First-principles data

[HSEsol] trigonal BaAg2S2 [P-3m1, No. 164]: total magnetic moment = 0.00 μB per formula unit
[DFT (r2SCAN)] In2Sn [I4/mmm]: total magnetic moment = 0.00 μB per formula unit
[r2SCAN+rVV10] orthorhombic Rb2CS3 [Fmm2, No. 42]: total magnetic moment = 0.00 μB per formula unit
[DFT (r2SCAN)] rhombohedral Nd2Fe4Rh13 [R3m, No. 160] (remark: 4f moments left out): total magnetic moment = 0.00 μB per formula unit